| formula | symmetry | case | functional | remark | result |
|---|---|---|---|---|---|
| Ba2Ti2Fe2As4O | I4/mmm | (101) surface, ending in As over Ti | r2SCAN | - | WF 4.64 eV |
| MgCd2SSe2 | Cm | - | r2SCAN | - | reciprocal of the direction-averaged inverse hole effective mass 0.419 m0; Voigt–Reuss–Hill shear modulus 16.71 GPa; Young's modulus E in the Hill approximation 45.42 GPa; isotropic Poisson ratio (VRH) 0.359; polycrystalline P-wave velocity 4.085 km/s |
| LaP5 | P21/m | - | r2SCAN | - | zz component of the La electric-field-gradient tensor in its principal axis system 9.34 ×10²¹ V/m²; EFG asymmetry (La) 0.16; modulus of the lanthanum nuclear quadrupole coupling e²Qq/h 46.5 MHz; La NQR frequency ν_NQR (highest line) 9.95 MHz |
| Ti3V3MoFe | R-3 | - | PBEsol | - | volume 14.0 Å3/atom |
| NbIr(101) on top of Si2N2O(010) | - | - | r²SCAN+rVV10 | - | closest atomic contact across the interface 2.01 Å; interface dipole potential step ΔV -0.81 eV |
| orthorhombic copper zinc germanium sulfide | - | - | r²SCAN's bands fitted to HSE06's (with spin-orbit coupling) | - | bandgap of the input band structure (HSE06 with SOC) 1.77 eV |
| Au2Zn3 | Cmcm, #63 | - | r2SCAN | - | mean Bader charge on gold atoms -0.71 e; mean Bader charge on zinc atoms 0.47 e |
| Ba3Nd4O9 | Cc, #9 | - | HSE06 | 4f levels left out | calculated smallest direct gap 4.96 eV |
| ordered CuGa0.5Al0.5SeS | C2, #5 | gallium-site vacancy, at the chemical potential limit most favorable to the defect | r²SCAN with HSE06 band edges | further charges may be stable | formation energy (charge -2, Fermi level at VBM) 4.01 eV; formation energy (charge -3, Fermi level at VBM) 5.02 eV |
| K3SbO4 | P-43n, #218 | - | MACE-MPA-0 (machine-learned potential) | - | ΔHf -1.70 eV atom⁻¹ |
| C8H14ClNO | P21, #4 | - | r²SCAN+rVV10 | - | energy above the convex hull 94 meV/atom; E_coh 4.44 eV atom⁻¹; theoretical density 1.30 g/cm³ |
| Ti3MgC | Pm-3m | on the lattice of Ti3AlC | PET-OMAD-S (machine-learned potential) | - | frequency of the lowest Γ-point optical mode (negative values denote imaginary frequencies) 221.6 1/cm |
| Fm-3m Ag(110) on Pm-3m CsBr(110) | - | - | r²SCAN+rVV10 with HSE06 band edges | this method failed a lab check: a barrier's change between two metals on one substrate | n-type Schottky barrier height 2.37 eV; p-type Schottky barrier height 3.20 eV |
| Ni2CuIn2 | P-3m1, #164 | - | MACE-MPA-0 (machine-learned potential) | - | incompressibility 97 GPa |
| WMnRhIr | Pmmm, #47 | - | r2SCAN | - | volume 14.0 Å3/atom |
| Mg2IrAl3 | R-3m, #166 | - | r2SCAN | - | N(EF) 0.31 per eV per atom |